First-principles data

| Crystal | Space group | Functional | CIELAB lightness L* | a* | CIELAB b* | C*ab |
|---|---|---|---|---|---|---|
| Zn3Ag4La2 | #69 | r²SCAN | 83 | -1 | 5 | 5 |
| BiPtSr | #62 | r2SCAN+rVV10 | 72 | 1 | -1 | 1 |
| Ga2Sc2La2O | #139 | r²SCAN | 74 | 1 | 3 | 3 |
| Zn3AuSr2Ge4 | #115 | r²SCAN | 74 | 1 | -5 | 5 |
| Rh7Zr | #225 | r²SCAN | 88 | 0.00 | 6 | 6 |
| CoFe | #74 | r²SCAN | 76 | 1 | 0.00 | 1 |
| Al2GaPdSc4 | #166 | r²SCAN | 76 | 0.00 | 4 | 4 |
| LaAgZn3 | Cmcm | r²SCAN | 82 | -4 | 5 | 6 |
| Cu9S5 | R-3m | r²SCAN | 63 | -3 | 6 | 6 |
| LaFeNi4 | P-6m2 | r²SCAN | 83 | 1 | 3 | 3 |
| Bi2ZnMgBa | #156 | r2SCAN+rVV10 | 72 | 2 | -4 | 4 |
| In5La3 | #63 | r²SCAN | 78 | -1 | 3 | 3 |